According to MACE-MPA-0 (machine-learned potential), rhombohedral SrBi2HfO6 in R3 has a unit cell volume (hexagonal axes, Z = 3) of 482.8 Å³.